Li2CuN in Pna2_1; r2SCAN meta-GGA; unit-cell volume (Z = 4) 162.1 Å³; volume per atom 10.13 Å³
Hg2SbPO4I2 in Pm; vdW-DF2; unit cell volume 250.1 Å³; number of atoms in the cell 10; volume per atom 25.01 Å³
CaLaRu2O6 in Fm-3m; DFT (PBE); unit cell volume (40 atoms) 493.4 Å³
Zr6N5 in C2/m; r2SCAN meta-GGA; volume of the conventional unit cell (Z = 2) 290.6 Å³; volume per atom 13.21 Å³
Cd2Hg4S5Se in P3m1; r2SCAN meta-GGA; volume of the unit cell (12 atoms) 318.1 Å³; volume per atom 26.50 Å³
Pt2AgCu5 in I4/mmm; HSE06 hybrid DFT; unit-cell volume 216.3 Å³; number of atoms in the cell 16; volume per atom 13.52 Å³
metacinnabar (HgS); DFT (PBEsol); cell volume 204.2 Å³; number of atoms in the cell 8
GdNiBi2 in P4/nmm; PET-OMat-S (machine-learned potential); cell volume V (8 atoms) 197.9 Å³